Computed values

r2SCAN+rVV10 gives a neutral vacant La site in monoclinic Bi3LaS6 [P21/m] (La-rich) (remark: ends as Bi on La's site, 4.3 Å from a vacancy of Bi) a formation enthalpy of 8.62 eV.